First-principles data

Crystal; Space group; Method; Remark; Energy of mixing from MoFe4 and MoCo4 in the I4/m structure [meV/atom]
Co2Fe2Mo; P-1, #2; r2SCAN; doubtful: the cell and its end members may not have kept one structure; -45.76